Calculated properties

With r2SCAN+rVV10, we obtain for potassium iron selenide (KFeSe2) [C2/c, no. 15] (at 300 kelvin) a Λ_median of heat-carrying phonons of 7.8 nm, a median group speed of heat-conducting phonon modes of 1.6 km/s and a median lifetime of heat-carrying phonons of 4.3 ps.
With r2SCAN+U, we obtain for Co(VO)2(PO4)2 [P2_1/c, no. 14] (at 600 kelvin) a Λ_median of heat-carrying phonons of 10 nm, a median group speed of heat-conducting phonon modes of 3.5 km/s and a median lifetime of heat-carrying phonons of 2.6 ps.
Calculations on GaGeAsSe [P3m1] (at 600 K) with r2SCAN+rVV10 yield a Λ_median of heat-carrying phonons of 46 nm, a median group speed of heat-conducting phonon modes of 2.2 km/s and a median lifetime of heat-carrying phonons of 19 ps.
With DFT (r2SCAN), we obtain for Ca2MgMnSe4 [P2/m] (at 300 K) a Λ_median of heat-carrying phonons of 13 nm, a median group speed of heat-conducting phonon modes of 2.4 km/s and a median lifetime of heat-carrying phonons of 5.2 ps.
Calculations on barium hafnium oxide (Ba3Hf2O7) [I4/mmm, no. 139] (at 600 kelvin) with DFT (r2SCAN) yield a Λ_median of heat-carrying phonons of 6.8 nm, a median group speed of heat-conducting phonon modes of 2.7 km/s and a median lifetime of heat-carrying phonons of 3.1 ps.
With DFT (r2SCAN), we obtain for Tm2O2(CN2) [P-3m1] (at 300 K) a Λ_median of heat-carrying phonons of 28 nm, a median group speed of heat-conducting phonon modes of 2.6 km/s and a median lifetime of heat-carrying phonons of 10 ps.
Calculations on LaRhIrO6 [P-31c] (at 300 K) with DFT (r2SCAN) yield a Λ_median of heat-carrying phonons of 19 nm, a median group speed of heat-conducting phonon modes of 2.2 km/s and a median lifetime of heat-carrying phonons of 8.9 ps.
Calculations on zinc indium molybdenum fluoride (ZnInMoF6) [P312, no. 149] (at 300 kelvin) with r2SCAN+U yield a Λ_median of heat-carrying phonons of 1.8 nm, a median group speed of heat-conducting phonon modes of 1.5 km/s and a median lifetime of heat-carrying phonons of 1.2 ps.
With r2SCAN+rVV10, we obtain for HgGaSbTe [R3m, no. 160] (at 300 kelvin) a Λ_median of heat-carrying phonons of 14 nm, a median group speed of heat-conducting phonon modes of 1.6 km/s and a median lifetime of heat-carrying phonons of 8.3 ps.
Calculations on GeAsSe [C2/m, no. 12] (at 300 kelvin) with r2SCAN+rVV10 yield a Λ_median of heat-carrying phonons of 32 nm, a median group speed of heat-conducting phonon modes of 2.0 km/s and a median lifetime of heat-carrying phonons of 15 ps.
With DFT (r2SCAN), we obtain for lanthanum manganese iron sulfide (La3MnFeS7) [P6_3, no. 173] (at 300 kelvin) a Λ_median of heat-carrying phonons of 46 nm, a median group speed of heat-conducting phonon modes of 2.3 km/s and a median lifetime of heat-carrying phonons of 14 ps.
Calculations on Ni2MnGeO6 [R3] (at 300 K) with r2SCAN+U yield a Λ_median of heat-carrying phonons of 72 nm, a median group speed of heat-conducting phonon modes of 4.2 km/s and a median lifetime of heat-carrying phonons of 14 ps.
Calculations on LaSeCl [Pnma, no. 62] (at 300 kelvin) with r2SCAN+rVV10 yield a Λ_median of heat-carrying phonons of 15 nm, a median group speed of heat-conducting phonon modes of 2.2 km/s and a median lifetime of heat-carrying phonons of 6.5 ps.
With DFT (r2SCAN), we obtain for MnAl2Se2S2 [C2, no. 5] (at 600 kelvin) a Λ_median of heat-carrying phonons of 53 nm, a median group speed of heat-conducting phonon modes of 2.5 km/s and a median lifetime of heat-carrying phonons of 18 ps.
With DFT (r2SCAN), we obtain for BiMg2O2(PO4) [Pnma, no. 62] (at 600 kelvin) a Λ_median of heat-carrying phonons of 8.4 nm, a median group speed of heat-conducting phonon modes of 2.5 km/s and a median lifetime of heat-carrying phonons of 4.1 ps.
With r2SCAN+U, we obtain for barium copper iron fluoride (BaCuFeF7) [Cc, no. 9] (at 300 kelvin) a Λ_median of heat-carrying phonons of 15 nm, a median group speed of heat-conducting phonon modes of 2.3 km/s and a median lifetime of heat-carrying phonons of 6.1 ps.
Calculations on CuFeCr4Se4S4 [F-43m] (at 600 K) with DFT (r2SCAN) yield a Λ_median of heat-carrying phonons of 38 nm, a median group speed of heat-conducting phonon modes of 2.7 km/s and a median lifetime of heat-carrying phonons of 12 ps.
Calculations on HfSe3 [P21/m] (at 300 K) with r2SCAN+rVV10 yield a Λ_median of heat-carrying phonons of 40 nm, a median group speed of heat-conducting phonon modes of 1.9 km/s and a median lifetime of heat-carrying phonons of 18 ps.
With DFT (r2SCAN), we obtain for barium samarium oxide (BaSm2O4) [Pnma, no. 62] (at 600 kelvin) a Λ_median of heat-carrying phonons of 11 nm, a median group speed of heat-conducting phonon modes of 2.4 km/s and a median lifetime of heat-carrying phonons of 4.3 ps.
With r2SCAN+rVV10, we obtain for tungsten molybdenum telluride (WMoTe4) [P-6m2, no. 187] (at 300 kelvin) a Λ_median of heat-carrying phonons of 110 nm, a median group speed of heat-conducting phonon modes of 2.1 km/s and a median lifetime of heat-carrying phonons of 42 ps.
Calculations on BaRuSbO6 [P312, no. 149] (at 600 kelvin) with DFT (r2SCAN) yield a Λ_median of heat-carrying phonons of 10 nm, a median group speed of heat-conducting phonon modes of 2.6 km/s and a median lifetime of heat-carrying phonons of 4.6 ps.
With r2SCAN+rVV10, we obtain for Ag2MnGeTe4 [I-42m, no. 121] (at 300 kelvin) a Λ_median of heat-carrying phonons of 17 nm, a median group speed of heat-conducting phonon modes of 1.4 km/s and a median lifetime of heat-carrying phonons of 11 ps.
With DFT (r2SCAN), we obtain for magnesium tin oxide (MgSn2O3) [Pnma, no. 62] (at 600 kelvin) a Λ_median of heat-carrying phonons of 9.7 nm, a median group speed of heat-conducting phonon modes of 2.1 km/s and a median lifetime of heat-carrying phonons of 4.4 ps.
With DFT (r2SCAN), we obtain for calcium palladium oxide (Ca4PdO6) [R-3c, no. 167] (at 300 kelvin) a Λ_median of heat-carrying phonons of 13 nm, a median group speed of heat-conducting phonon modes of 3.5 km/s and a median lifetime of heat-carrying phonons of 3.4 ps.